Computed values

| Formula | Space group | System | Functional | Remark | Result |
|---|---|---|---|---|---|
| ordered In$_{0.25}$Ga$_{1.75}$O$_{3}$ | P-1, No. 2 | vacancy on the O sublattice ($\mathrm{V_{O}}$), site 2i at 0.06 0.27 0.04, in the growth that favours it most | r2SCAN with HSE06 band edges | further charges may be stable | defect formation energy at the valence band maximum (q = +2) -3.78 eV; defect formation energy at the valence band maximum (q = +1) -1.01 eV; defect formation energy at the valence band maximum (q = 0) 1.26 eV |
| Ga$_{4}$Al$_{4}$N$_{7}$As | Cm, No. 8 | neutral vacancy on the N sublattice ($\mathrm{V_{N}}$) (site 2 of 7), 32-atom cell, from the pure elements | SevenNet-l3i5 (machine-learned potential) | - | defect formation energy 3.45 eV |
| BaPt2BiAs | P21/m | - | DFT (r2SCAN) | - | mean Ba Bader volume 26.1 Å3; mean Pt Bader volume 25.4 Å3; mean Bi Bader volume 26.5 Å3; mean As Bader volume 21.2 Å3 |
| SrAu$_{2}$S$_{2}$ | I4$_{1}$/amd, No. 141 | self-localized electron | r2SCAN+rVV10 | no self-trapped carrier was found | self-trapping energy 0.00 eV |
| TiIrCoAl | F-43m | Fe substituting for Ir, 1 in 8 | DFT-PBEsol | doubtful: the average over energy may be far from the value at the Fermi level itself, and can even change the other way | spin polarisation in the vicinity of the Fermi level 47.39 % |
| CdI2-type silicon disulfide | - | freestanding sheet, 2 layers | HISS | - | surface electron affinity (EA) 4.71 eV |
| Ni$_{4}$Al$_{3}$Ge | R-3m, No. 166 | - | DFT (r2SCAN) | - | volume per atom 11.8 Å³ per atom |
| PuTaO6 | C2/m | - | r2SCAN+U | - | energy above the hull (EAH) 255 meV/atom; density 7.41 g/cm3 |
| Ca2AgZn4Ge3 | P-4m2 | - | DFT (r2SCAN) | - | reflectivity (450 nm) 52 %; reflectivity (550 nm) 48 %; reflectivity (633 nm) 46 %; reflectivity (650 nm) 46 % |
| α-aluminum oxide | - | Ga–vacancy complex ($\mathrm{Ga_{Al}}$–$\mathrm{V_{O}}$) | PBE0 | some electrons of Ga_Al(-2) may be the host's own | E$_{bind}$ (($\mathrm{Ga_{Al}}$–$\mathrm{V_{O}}$)[-2] from $\mathrm{Ga_{Al}}$[-2] + $\mathrm{V_{O}}$[0], > 0 is attractive) 1.79 eV |
| Sr$_{3}$Zn$_{3}$Al$_{2}$ | Cmcm, No. 63 | - | DFT (r2SCAN) | - | reflectivity (450 nm) 54 %; reflectivity (550 nm) 57 %; reflectivity (633 nm) 60 %; reflectivity (650 nm) 60 % |
| hafnon (hafnium orthosilicate) | - | La–Si complex ($\mathrm{La_{Hf}}$–$\mathrm{Si_{Hf}}$) | DFT (r2SCAN) | - | acceptor level (0/-1) above E$_{v}$ 0.39 eV; double acceptor level (-1/-2) above E$_{v}$ 4.58 eV; triple acceptor level (-2/-3) above E$_{v}$ 5.19 eV |